| compound | space group | method | result |
|---|---|---|---|
| bcc titanium | - | PET-OMat-S (machine-learned potential) | volume of the conventional unit cell 34.48 Å³; number of atoms in the cell 2 |
| ZrGa2-type Al2Ti | - | EAM (force field) | volume of the conventional unit cell 199.3 Å³; number of atoms in the cell 12 |
| trigonal YNaSe2 | P-3m1, no. 164 | HSE06 | volume of the conventional unit cell 104.1 Å³; number of formula units Z 1 |
| tetragonal AlTi4Si3 | I4/mmm, no. 139 | r2SCAN | volume of the conventional unit cell 233.9 Å³; number of atoms in the cell 16 |
| trigonal V2TiO4 | P-3m1, no. 164 | r2SCAN | volume of the conventional unit cell 157.9 Å³; number of atoms in the cell 14; volume per atom 11.28 Å³ |
| AgRhCuSi | F-43m | LDA | volume of the conventional unit cell (16 atoms) 208.3 Å³ |
| orthorhombic CuNiCo | Imm2, no. 44 | MACE-MPA-0 (machine-learned potential) | volume of the conventional unit cell (Z = 2) 67.59 Å³ |
| tetragonal Ga3NiLa | I4mm, no. 107 | r2SCAN | volume of the conventional unit cell 187.4 Å³; number of formula units Z 2; volume per atom 18.74 Å³ |